[rSCAN] BaAlBr6 (Fm-3m, no. 225): density of states within about 0.2 eV of the Fermi level = 1.345 states/eV per atom
[LDA] CuAg (Fd-3m), on the lattice of PdAg (remark: doubtful): density of states within about 0.2 eV of the Fermi level = 0.311 states/eV per atom
[PBEsol] PrInSe2 (Amm2): density of states within about 0.2 eV of the Fermi level = 1.972 states/eV per atom, mean Fermi velocity = 0.474 10⁵ m/s, spin polarisation near the Fermi level = 94.71 %, largest spin moment on one atom = 2.102 μB
[LDA] MnNiGe4 (P4/mmm, no. 123): density of states within about 0.2 eV of the Fermi level = 0.702 states/eV per atom, spin polarisation near the Fermi level = -10.26 %, largest spin moment on one atom = 2.498 μB
[WC] TiMnRuAl (F-43m, no. 216): density of states within about 0.2 eV of the Fermi level = 1.000 states/eV per atom, mean Fermi velocity = 1.721 10⁵ m/s, spin polarisation near the Fermi level = -92.64 %, largest spin moment on one atom = 1.986 μB
[mBEEF] RuPt (Pm-3m): density of states within about 0.2 eV of the Fermi level = 1.345 states/eV per atom, mean Fermi velocity = 4.238 10⁵ m/s
[HISS] Mg2Si (Pnma), (001) surface, 12.0 Å film: density of states within about 0.2 eV of the Fermi level = 0.082 states/eV per atom
[LDA] TlIrS2 (R-3m, no. 166): density of states within about 0.2 eV of the Fermi level = 0.241 states/eV per atom, mean Fermi velocity = 3.162 10⁵ m/s